PBE0 run on KAsF6 [F-43m, no. 216] finished: theoretical smallest direct gap = 9.24 eV, D_calc = 2.55 g/cc
HSEsol run on AgSbBr6 [R-3, no. 148] finished: theoretical smallest direct gap = 1.39 eV, theoretical fundamental gap including spin–orbit effects = 1.24 eV, D_calc = 4.99 g/cc, energy relative to competing phases = 31 meV per atom
HSE06 run on ScCrI6 [R3] finished: theoretical smallest direct gap = 2.19 eV
r2SCAN run on Pb7Tl2Na2Cs4 [C2, no. 5] finished: theoretical smallest direct gap = 1.17 eV
r2SCAN run on Na2BeSb [R-3m] finished: theoretical smallest direct gap = 1.42 eV
HSE06 run on BaS2O3 [Pnma, no. 62] finished: theoretical smallest direct gap = 4.98 eV, D_calc = 4.00 g/cc, energy relative to competing phases = 112 meV per atom
HSE06 run on Tc4O11F6 [P-1, no. 2] finished: theoretical smallest direct gap = 3.08 eV
HSE06 run on CrCuSe2 [R3m, no. 160] finished: theoretical smallest direct gap = 1.74 eV, D_calc = 5.88 g/cc
HSE06 run on Y2SeS2 [Immm, no. 71] finished: theoretical smallest direct gap = 3.15 eV
HSE06 run on Mg5GeSb2 [R-3m, no. 166] finished: theoretical smallest direct gap = 1.62 eV
HSE06 run on GaCuLi2P2 [P-4m2, no. 115] finished: theoretical smallest direct gap = 1.41 eV
HSE06 run on Lu2PbSe4 [P2/m, no. 10] finished: theoretical smallest direct gap = 2.42 eV
HSE06 run on Lu8YbSr3O16 [Pm, no. 6] finished: theoretical smallest direct gap = 2.32 eV, D_calc = 8.95 g/cc
r2SCAN+U run on TiGaRb2Cl6 [C2/m, no. 12] finished: theoretical smallest direct gap = 1.76 eV
rev-vdW-DF2 run on LiBC [P63/mmc, no. 194] finished: theoretical smallest direct gap = 1.37 eV
HSE06 run on Sr2SbTe [C2/m, no. 12] finished: theoretical smallest direct gap = 0.58 eV